Calculated properties

At the r2SCAN+U level, V5O12 (P1) shows a TC of 9.2 K, a molecular-field ordering temperature of 14 K, a Curie–Weiss temperature of 14 K, a total magnon bandwidth W_mag of 11 meV, a spin-wave exchange stiffness D of 34 meV Å² and an exchange stiffness constant of 0.07 pJ/m.
According to r2SCAN+U, SrMn(PO4)2 (P-1) has a TC of 7.5 K, a molecular-field ordering temperature of 22 K, a Curie–Weiss temperature of 22 K and a total magnon bandwidth W_mag of 6.7 meV.
According to r²SCAN, V3Mn2Al (P4mm) has a TC of 1750 K, a molecular-field ordering temperature of 2560 K, a Curie–Weiss temperature of -3300 K and a total magnon bandwidth W_mag of 749 meV.